Simulation summary

At the r²SCAN+U level, AlCrTiO6 (P42nm) shows a net magnetic moment of 1.00 μB per formula unit.

At the DFT-HSE06 level, Cu2ZnSiS4 (copper zinc silicon sulfide) (Pmn21) shows a net magnetic moment of 0.00 μB per formula unit.

At the r²SCAN+rVV10 level, NaCuSeF (P4/nmm) shows a net magnetic moment of 0.00 μB per formula unit.

At the r²SCAN+rVV10 level, ThSnS (thorium tin sulfide) (P4/nmm) shows a net magnetic moment of 0.00 μB per formula unit.

At the DFT-HSE06 level, AsGdO3 (P63/mmc) shows a net magnetic moment of 0.00 μB per formula unit.

At the DFT-r2SCAN level, NO3Sr2Ta (Immm) shows a net magnetic moment of 0.00 μB per formula unit.

At the DFT-r2SCAN level, La3AgIn2 intermetallic (P4/mmm) shows a net magnetic moment of 0.40 μB per formula unit.

At the PBEsol+SOC level, CrAgTe4 (chromium silver telluride) (P2/m) (remark: not the ground state) shows a net magnetic moment of 2.73 μB per formula unit.

At the DFT-r2SCAN level, NiBe2 intermetallic (R3m) shows a net magnetic moment of 0.00 μB per formula unit.

According to DFT-r2SCAN, Fe2VSi (iron vanadium silicide) (Fm-3m) has a net magnetic moment of 0.00 μB per formula unit.

According to DFT-PBE, CdZrF6 (Fm-3m) has a net magnetic moment of 0.00 μB per formula unit.

According to DFT-r2SCAN, ZrCo2Zn intermetallic (Fm-3m) has a net magnetic moment of 0.00 μB per formula unit.

At the r²SCAN+U level, RbMn2Cl5 (rubidium manganese chloride) (P6/mmm) shows a net magnetic moment of 0.00 μB per formula unit.

According to HISS, FeCoNi2Pt4 intermetallic (I4/mmm) (remark: another spin order may be lower) has a net magnetic moment of 10.16 μB per formula unit.

At the DFT-r2SCAN level, Ba3SSi4 (I4/mcm) shows a net magnetic moment of 0.00 μB per formula unit.

At the r²SCANh level, Ba24Ge7MoO40 (I-4m2) (remark: the magnetic order is undecided) shows a net magnetic moment of 2.00 μB per formula unit.

According to r²SCAN+rVV10, Cr6Se2S7 (Pca21) has a net magnetic moment of 18.0 μB per formula unit.

At the r²SCAN+rVV10 level, NaCaMgZrCo3Si3 (P4/nmm) shows a net magnetic moment of 0.00 μB per formula unit.

According to DFT-PBEsol, TiAl (titanium aluminide) (P-6m2) (remark: doubtful) has a net magnetic moment of 0.00 μB per formula unit.

At the r²SCAN+rVV10 level, BrCl6Cs2Sb (Fm-3m) shows a net magnetic moment of 0.00 μB per formula unit.

At the DFT-r2SCAN level, Mn2FeGa3 intermetallic (Cmce) shows a net magnetic moment of 0.00 μB per formula unit.

According to DFT-r2SCAN, BaKO7ScSi2 (P21/m) has a net magnetic moment of 0.00 μB per formula unit.

At the r²SCAN+D4 level, WSeS (P-3m1) shows a net magnetic moment of 0.00 μB per formula unit.

At the HSE06+D3 level, SeSi2 (Cmcm) shows a net magnetic moment of 0.00 μB per formula unit.

According to DFT-r2SCAN, ScMgAu2 intermetallic (P4/mmm) has a net magnetic moment of 0.00 μB per formula unit.

At the DFT-r2SCAN level, Sc6IrO12 (scandium iridium oxide) (R-3) (remark: the magnetic order is undecided) shows a net magnetic moment of 3.00 μB per formula unit.

At the r²SCAN+rVV10 level, Mg2GeSiN4 (Pmn21) shows a net magnetic moment of 0.00 μB per formula unit.

At the r²SCAN+U level, ScMoO3(PO4) (R3) shows a net magnetic moment of 0.00 μB per formula unit.

According to DFT-r2SCAN, RbAs (rubidium arsenide) (P212121) has a net magnetic moment of 0.00 μB per formula unit.

At the DFT-r2SCAN level, Li2Mg2Se2SiSr2Te (P-3m1) shows a net magnetic moment of 0.00 μB per formula unit.

According to DFT (LDA), Co3GeRuSi3 (R3) (remark: another spin order may be lower) has a net magnetic moment of 0.60 μB per formula unit.

At the DFT-r2SCAN level, BiNb2Se4 (R-3m) shows a net magnetic moment of 0.00 μB per formula unit.